Within r2SCAN+rVV10 and r2SCAN, Mg3In2Se6 (space group R3) is found to have an electron Frohlich coupling of 0.714, an electron polaron binding of 20 meV, an electron polaron mass of 0.22 m_e, a hole Frohlich coupling of 1.74 and a hole polaron binding of 51 meV.
Within r²SCAN, zirconium titanate (space group P1) is found to have an electron Frohlich coupling of 5.68 and a mean longitudinal polar phonon of 85 meV.
Within r²SCAN, zinc tantalate (space group P321) is found to have an electron Frohlich coupling of 3.74, an electron polaron binding of 318 meV, a hole Frohlich coupling of 3.19 and a hole polaron binding of 269 meV.
Within r²SCAN, Ga2In6PtO8 (space group Fm-3m) is found to have an electron Frohlich coupling of 0.472, an electron polaron binding of 27 meV, an electron polaron mass of 0.15 m_e, a hole Frohlich coupling of 3.29, a hole polaron binding of 199 meV and a mean longitudinal polar phonon of 58 meV.